Within r2SCAN+rVV10, the (0 1 0) surface of K4ZnBi2 in C222_1 is found to have a surface ionization energy of 2.39 eV.

Within r2SCAN+rVV10, the S_Se + Se_S antisite pair in Sb$_8$Se$_3$S$_9$ in P$\bar{1}$, triclinic (charge: 0) is found to have an energy to exchange two nearby atoms of -0.04 eV.

amorphous As$_{44}$S$_{29}$Se$_{27}$ was studied in DFT (r2SCAN) (remark: a learned potential made the glass), where its static dielectric constant equals 9.636.

CrBi$_2$Tl$_3$Se$_6$ in C2/m, monoclinic was studied in r2SCAN+rVV10, where its magnetisation equals 0.11 T.

Y$_2$GeC in R$\bar{3}$m, rhombohedral was studied in DFT-PBEsol, where its lowest optical phonon at the zone centre (negative if imaginary) equals 104.8 cm⁻¹.

Within DFT (r2SCAN), CuSc$_2$N in Cmcm, orthorhombic is found to have a mean Bader charge (Sc) of 1.62 e, a mean Bader charge (Cu) of -1.28 e and a mean Bader charge (N) of -1.95 e.

A neutral O vacancy in SrNbO3 in R-3c (40-atom cell, from the pure elements) was studied in MACE-MPA-0 (machine-learned potential), where its defect formation energy equals 5.59 eV.

Within r2SCAN+rVV10, WTaSeS$_3$ in Pm, monoclinic is found to have a volume of 19.4 Å³ per atom.

AuPdTi$_2$ in P4/mmm, tetragonal was studied in DFT (r2SCAN), where its resistivity times mean free path along worst axis equals 9.34 ×10⁻¹⁶ Ω m².

The magnesium self-interstitial (Mg$_{\mathrm{i}}$) in forsterite (Mg$_2$SiO$_4$) in Pnma, orthorhombic was studied in r2SCAN, against HSE06's band edges, where its defect's donor level, below the conduction-band bottom equals 0.30 eV and its defect's deepest level, from the nearer band edge equals 0.96 eV.

Within DFT (r2SCAN), Ga$_3$La$_{10}$As$_3$ in P$\bar{6}$2m, hexagonal is found to have an electrons per atom (filled shells, Ga 4p) of 2.2, a band centre from the Fermi level (filled shells, Ga 4p) of -0.95 eV, an electrons per atom (filled shells, As 4s) of 1.5, a band centre from the Fermi level (filled shells, As 4s) of -10.54 eV, an electrons per atom (filled shells, As 4p) of 3.7 and a band centre from the Fermi level (filled shells, As 4p) of -2.73 eV.

Within HISS, SnCuY in P6$_3$mc, hexagonal (remark: without LO-TO splitting) is found to have a top optical phonon of 203 cm⁻¹.

Within DFT (r2SCAN), B$_2$NP in P$\bar{4}$m2, tetragonal is found to have a volume of 8.6 Å³ per atom.

Within r2SCAN+rVV10, Al$_2$MgSiP$_4$ in Pmn2$_1$, orthorhombic (temperature: 300, grain: 20) is found to have a lattice thermal conductivity along c at 300 K by the Boltzmann equation in r2SCAN of 34.75 W/(m K).

Within r2SCAN + spin-orbit coupling, Fe2CoNi8 in C2/m is found to have a spin magnetisation of 1.34 T.

RuSc$_6$Se$_2$ in P$\bar{6}$2m, hexagonal was studied in DFT-PBEsol, where its density of states within about 0.2 eV of the Fermi level equals 0.985 states/eV per atom.

Pd$_2$ScLa in P4/mmm, tetragonal was studied in DFT (r2SCAN), where its resistivity times mean free path along worst axis equals 11.2 ×10⁻¹⁶ Ω m².

C10ZnMn2O10 in P-1 was studied in r2SCAN+rVV10, where its energy of formation equals -0.78 eV per atom.

Within r2SCAN+U+rVV10, Fe$_3$LiCl$_8$ in C2/m, monoclinic is found to have a calculated least direct gap of 1.35 eV.

MgMn2(PO4)2 in P-1 was studied in r2SCAN+U, where its quadrupole coupling size (Mn) equals 46.9 MHz, its highest NQR line (Mn) equals 13.7 MHz, its field gradient Vzz (P) equals -1.09 ×10²¹ V/m² and its field gradient's asymmetry (P) equals 0.82.

Within hybrid DFT (HSE06), MoZnN$_2$ in P$\bar{6}$m2, hexagonal is found to have a calculated least direct gap of 2.43 eV.

OsHo$_2$B$_6$ in Pbam, orthorhombic was studied in DFT (r2SCAN), where its interband ε2 (3 eV) equals 15 and its interband ε2 (5 eV) equals 9.9.

Carbon at the bismuth position (CBi) in BiSr$_4$I$_5$ in C2/m, monoclinic (in the growth limit that most favours this defect) was studied in r2SCAN+rVV10 with HSE06 band edges (remark: further charges may be stable), where its formation energy with Fermi level at valence band top (charge 0) equals 1.78 eV and its formation energy with Fermi level at valence band top (charge -1) equals 2.58 eV.

Within CHGNet 0.3.0 (machine-learned potential), AlFe$_2$B$_2$ in Cmmm, orthorhombic (+1.6% (001) biaxial strain) is found to have an energy relative to the unstrained cell of 3.123 meV/atom and a mean in-plane stress, positive in tension of 3.287 GPa.

MoPb$_3$O$_6$ in R$\bar{3}$, rhombohedral was studied in PET-OMat-S (machine-learned potential), where its bulk modulus equals 78 GPa.

Within r2SCAN+rVV10, tetradymite-type Sb$_2$Te$_2$Se is found to have a density of 6.18 g/cm³, an energy above competing phases of -12 meV/atom and a cohesive energy of 2.86 eV/atom.

IrCoY$_2$B$_2$N$_2$ in P$\bar{4}$m2, tetragonal was studied in DFT (r2SCAN), where its mean Bader charge (Y) equals 1.96 e, its mean Bader charge (Co) equals -0.01 e, its mean Bader charge (Ir) equals -0.99 e, its mean Bader charge (B) equals 0.64 e and its mean Bader charge (N) equals -2.10 e.

Within r2SCAN+rVV10, RhPt2 in Immm is found to have a largest atomic moment of 1.09 μB, a magnetisation of 0.51 T, a size of the spin polarisation at Fermi level of 4 % and a lead of parallel spins over the best other order of 30 meV per magnetic atom.

Fe in dilute solid solution in C54 TiSi$_2$ in Fddd, orthorhombic was studied in DFT (r2SCAN), where its heat of solution of Fe equals 0.36 eV, its heat of solution of Fe at saturation equals 1.21 eV, its change of volume by one atom of Fe equals -6.2 Å³ and its binding energy of Fe with a vacancy equals 0.44 eV.

Fe2Pd8Au in Immm was studied in DFT (r2SCAN), where its states at the Fermi level per eV per atom of its element (Fe 3d) equals 0.54, its states at the Fermi level per eV per atom of its element (Pd 4d) equals 0.32 and its states at the Fermi level per eV per atom of its element (Au 5d) equals 0.17.

FeAl2Se4 in P-3m1 was studied in r2SCAN+rVV10, where its density equals 4.35 g/cm³, its energy above competing phases equals 48 meV/atom and its cohesive energy equals 4.09 eV/atom.

Within r2SCAN+rVV10 with HSE06 band edges, zirconium at the erbium position (ZrEr) in ZnErCsSe$_3$ in Cmcm, orthorhombic (remark: 4f levels left out) is found to have a transition level above valence band (+1/0) of 1.99 eV, a transition level below conduction band (+1/0) of 1.06 eV, a transition level above valence band (0/-1) of 2.79 eV and a transition level below conduction band (0/-1) of 0.26 eV.